Crystal; Space group; System; Method; Remark; ΔEf [eV]
alpha-MnTe; P63/mmc; neutral Mn vacancy, Mn-rich; r²SCAN+rVV10; -; 0.86
AgAu₃La₂Si₄; P4̄m2, No. 115; point defect Ag(Au)⁰ (5-fold site), 30-site supercell, all Δμ = 0 relative to the elemental phases; r2SCAN meta-GGA; -; 1.00
TiRh2Sn; I4/mmm; neutral Sn vacancy, 32-atom cell, from the pure elements; SOGGA11; doubtful: it includes the strain energy of another functional's geometry; 1.86
Na₃BrI₂; Immm, No. 71; point defect V(Na)⁰ (site 2 of 2), 30-site supercell, all Δμ = 0 relative to the elemental phases; r2SCAN meta-GGA; -; 4.14
AlB2-type hafnium diboride; -; point defect V(B)⁰, under boron-rich conditions; r2SCAN meta-GGA; -; 3.10
Ir₄TaMg₃; P4/mmm, No. 123; point defect V(Mg)⁰ (site 1 of 3), 32-site supercell, all Δμ = 0 relative to the elemental phases; r2SCAN meta-GGA; -; 3.87
Ag₂Pt₃; P1, No. 1; point defect V(Ag)⁰ (site 3 of 4), 30-atom host supercell, Pt-rich regime; SevenNet-l3i5 (machine-learned potential); -; 1.02
Al₃Zr₄; P6/mmm, No. 191; point defect V(Al)⁰, under aluminum-rich conditions; r2SCAN meta-GGA; -; 3.12
Nb₄Ba₃O₁₂; Im3̄m, No. 229; point defect V(Ba)⁰, 38-site supercell, all Δμ = 0 relative to the elemental phases; DFT (PBEsol); -; 4.28
YSeO₄F; C2/m, No. 12; point defect V(O)⁰, Wyckoff position 4i (0.24, 0, 0.48), O-rich limit; r2SCAN meta-GGA; -; 0.81
Cd₈Se₃Te₅; Cm, No. 8; point defect V(Cd)⁰ (site 4 of 5), 32-site supercell, all Δμ = 0 relative to the elemental phases; PET-OMat-S (machine-learned potential); -; 2.45
Zn₁₆Cu₇Zr₆; Fm3̄m, No. 225; point defect V(Cu)⁰, Wyckoff 4a, (x, y, z) = (0, 0, 0), Cu-rich chemical potentials; r2SCAN meta-GGA; -; 0.89
beta-hafnium oxide phosphate; -; point defect V(O)⁰, 8f site at (0, 0.06, 0.62), O-rich conditions; r2SCAN meta-GGA; -; 4.82
MoNbSe₄; R3m, No. 160; point defect Nbᵢ⁰, 24-site supercell, all Δμ = 0 relative to the elemental phases; PET-OMat-S (machine-learned potential); doubtful: it includes the strain energy of another functional's geometry; 0.75
bulk Janus 3R-molybdenum sulfide selenide; -; point defect V(Mo)⁰, under molybdenum-rich conditions; r²SCAN+rVV10; -; 6.60
Al₆Cd₄O₁₂S; I4̄3m, No. 217; point defect Heᵢ⁰, 46-site supercell, all Δμ = 0 relative to the elemental phases; AM05; doubtful: it includes the strain energy of another functional's geometry; 0.45